Simulation summary

We ran GFN1-xTB (tight binding) on 3R-MoSSe (space group R3m) (remark: doubtful: it relaxed to a cell whose proportions differ from the given one's by over 8%) and found that its volume of the unit cell (hexagonal axes, 9 atoms) is 169.2 Å³ and its volume per atom is 18.80 Å³.
When Na₂Fe₂OSe₂ (space group I4/mmm) is calculated with PET-OMat-S (machine-learned potential), the cell volume V (Z = 2) is 259.8 Å³.
When Hf2GaO (space group Cm) is calculated with r2SCAN meta-GGA, the unit cell volume (8 atoms) is 122.5 Å³.
When LiSn₂As₂ (space group R3̄m) is calculated with r²SCAN+D4, the unit cell volume (hexagonal axes) is 349.8 Å³, the number of formula units Z is 3 and the volume per atom is 23.32 Å³.
When Be₂TeO (space group P4̄m2) is calculated with DFT (PBEsol), the cell volume (Z = 1) is 53.04 Å³.
We ran DFT (PBEsol) on AgSeO₂F (space group P2₁/m) and found that its unit cell volume is 151.7 Å³ and its number of atoms in the cell is 10.
We ran r²SCAN+rVV10 on Sc₄Sb₃S (space group Cmmm) and found that its unit cell volume (Z = 2) is 372.5 Å³.
When Ti₅NbO₁₂ (space group C2/m) is calculated with r2SCAN meta-GGA, the unit cell volume (Z = 2) is 384.1 Å³ and the volume per atom is 10.67 Å³.